HSE gives Sr4W3O13 (P-1) a formation energy of -2.7 eV/atom.
HSE predicts that tetragonal La$_2$Cr$_4$SiGe$_3$C$_2$ (I4mm) (remark: doubtful: it includes the strain energy of another functional's geometry) has a formation energy of -0.2 eV/atom.